compound  symmetry  functional  theoretical electronic energy gap Eg in the G0W0 approximation [eV]
BaSb2B2O7  R32, no. 155  G0W0@r2SCAN  4.45